Calculated properties

Task: estimate the r²SCAN+U result for rhombohedral CaNiO3 [R-3c, No. 167].
Answer: energy above hull (E_hull) 118 meV per atom, electronic DOS g(E_F) 0.30 per eV per atom, band-structure Sommerfeld coefficient γ_band 3.60 mJ/(mol K²) and mass per unit volume 4.73 g/cc

Q: What does r2SCAN meta-GGA give for monoclinic Pt3Bi2S2 [C2/m, No. 12]?
A: The energy above hull (E_hull) is 68 meV per atom, the cohesive energy E_c is 4.29 eV atom⁻¹, the electronic DOS g(E_F) is 0.23 per eV per atom, the band-structure Sommerfeld coefficient γ_band is 3.85 mJ/(mol K²), the mass per unit volume is 11.41 g/cc and the formation enthalpy with spin-orbit coupling is -0.294 eV atom⁻¹.

Task: estimate the r2SCAN meta-GGA result for LuPtAl [Pnma].
Answer: energy above hull (E_hull) 0.0 meV per atom, cohesive energy E_c 5.79 eV atom⁻¹, electronic DOS g(E_F) 0.39 per eV per atom, band-structure Sommerfeld coefficient γ_band 2.73 mJ/(mol K²), mass per unit volume 11.75 g/cc and formation enthalpy with spin-orbit coupling -1.251 eV atom⁻¹

Task: estimate the r²SCAN+rVV10 result for Au4Bi3Sb [Pm-3m].
Answer: energy above hull (E_hull) 44 meV per atom, cohesive energy E_c 3.18 eV atom⁻¹, electronic DOS g(E_F) 0.48 per eV per atom, band-structure Sommerfeld coefficient γ_band 9.12 mJ/(mol K²) and mass per unit volume 13.03 g/cc